Simulation summary

Compound	Space group	System	Theory	Remark	Formation energy [eV per atom]	measured
MnO₆Sr₂Ta	Fm3̄m	-	WC	doubtful: it includes the strain energy of another functional's geometry	-2.78	-
C₆Co₃LuSc₂	C2	-	MACE-MPA-0 (machine-learned potential)	-	-0.39	-
Nb₄Zn₃	P6/mmm	-	HSE06	-	-0.16	-
Mg3ZrRh4	P4/mmm	-	HSE06	doubtful: it includes the strain energy of another functional's geometry	-0.87	-
O₆Sr₂TiZr	P2₁/c	-	r2SCAN+rVV10	doubtful: it includes the strain energy of another functional's geometry	-3.61	-
Cd₂MgSe₃	C2/m	-	HSE06	-	-0.86	-
TlBiMnBr6	P-31c	-	r2SCAN+U+rVV10	-	-0.98	-
CaAg4O3	P63/mmc	-	r2SCAN	-	-0.82	-
Al₄Pt₂V	R3̄m	-	PBEsol	not the ground state	-0.78	-
As₂Ba₂Mg	P2₁/c	-	r2SCAN+rVV10	-	-1.28	-
FeMo₅Nb₆	Immm	-	r2SCAN	-	-0.08	-
AlInSb₄Ti₂	R3m	-	r2SCAN+rVV10	-	-0.10	-
AuBa₄Cu₂	P1̄	P1̄ ordering	optB88-vdW	doubtful: it includes the strain energy of another functional's geometry	-0.11	-
Au₄Mg₂ScY	R3̄m	-	r2SCAN	-	-0.79	-
H₄Mg₁₀O₁₈Si₃	Pnn2	-	LAK	-	-2.70	H4Mg10O18Si3 (superhydrous B, Pnnm): formation enthalpy = -2.762 eV/atom (298 K, drop-solution calorimetry)
AgAs₂S₆TlZn₂	I4̄2m	-	r2SCAN	-	-0.45	-
Al₂MoZn	I4̄m2	-	r2SCAN	-	-0.30	-
DyTiSi	P4/nmm	-	r2SCAN	-	-0.74	-
FeB-type titanium monosilicide	Pnma	-	BEEF-vdW, with its ensemble's spread	-	-0.75	formation enthalpy = -39.2 kcal/mol (orthorhombic)
Al₂Bi₂S₃Te₃	Pm	-	r2SCAN+rVV10	-	-0.51	-
Fe₃N₈W₄	C2/m	-	r2SCAN	-	-0.39	-
TaW2B6	R-3m	-	PBEsol	-	-0.33	-
As₄Hf₂NiPd₃Zr	Pm	-	r2SCAN	-	-0.85	-
AgScSe₂	P3̄m1	-	r2SCAN	-	-1.28	-
KIrS2	P-3m1	-	MS1	-	-0.67	-
Te₄Ti₂V	Cm	-	r2SCAN	-	-0.78	-
Pt3Pd2Cu	P-3m1	-	MACE-MPA-0 (machine-learned potential)	-	-0.09	-
HITeZr	R3m	-	rVV10	-	-0.93	-
Hg₄Mg₂SeTe₅	Cm	-	PBEsol	-	-0.39	-
Na2ZnGeO4	P2/m	-	r2SCAN	-	-1.80	-
ClCuF₂	P1̄	-	r2SCAN+rVV10	-	-1.35	-
AlF₆LiYb	P3̄1c	-	r2SCAN	-	-3.78	-